Simulation summary

Q: What does SG4 give for C2H3AgClN in P21/m (at 1.5 GPa)?
A: The theoretical smallest direct gap is 3.151 eV.

Q: What does r2SCAN+D3(BJ)-ATM give for LaAuZn$_2$ in #63?
A: The theoretical band gap is 0.0 eV.

Q: What does r²SCAN give for SnGeSi$_2$O$_8$ in #35?
A: The mean electron effective mass is 0.33 electron masses.

Task: estimate the DD-RSH-CAM result for a substitutional Li impurity at the Mg site (LiMg) in MgHgTe$_2$ in #122.
Answer: transition level above valence band (+1/-1) 0.44 eV and transition level below conduction band (+1/-1) 1.58 eV